HSE run on orthorhombic copper germanium selenide in Imm2, no. 44 finished: calculated smallest valence-to-conduction band separation at the same k-point = 0.15 eV, density = 5.52 g/cm³, formation energy with respect to competing phases = 5 meV per atom; vs experiment: band gap = 0.8 eV (thermal gap), density = 5.57 g/cm³